Computed values

Task: estimate the r²SCAN+rVV10 result for Li2MgCdBi2 (P-4m2).
Answer: D_calc 6.05 g/cm³, E_compound − E_competing phases 5 meV/atom and cohesive energy Ec 2.33 eV atom⁻¹

Q: What does r2SCAN meta-GGA give for SrLa2SnN4 (Cmcm)?
A: The distance to the convex hull is 73 meV/atom, the cohesive energy Ec is 4.95 eV atom⁻¹, the D_calc is 6.15 g/cm³ and the formation enthalpy with spin-orbit coupling is -0.938 eV atom⁻¹.

Task: estimate the r²SCAN+rVV10 result for RbCr2Se4 (C2/m).
Answer: local magnetic moment on Cr 2.81 μB

Task: estimate the r2SCAN meta-GGA result for MgScGaO4 (Imma).
Answer: calculated energy band gap 3.63 eV

Task: estimate the DFT (PBEsol) result for CBr2Te4 (Pna21) (remark: doubtful: it includes the strain energy of another functional's geometry).
Answer: enthalpy of formation 0.21 eV atom⁻¹

Task: estimate the HSE06 hybrid DFT result for Sr4NiFe3O12 (Im-3m).
Answer: calculated band gap in one spin channel 2.39 eV

Q: What does r2SCAN meta-GGA give for the (100) facet of Mn2HfAl (Fm-3m)?
A: The surface energy per unit area is 1.71 J/m².

Q: What does r2SCAN meta-GGA give for BaSnS3 (R-3c)?
A: The cell volume per atom is 25.4 Å³ per atom.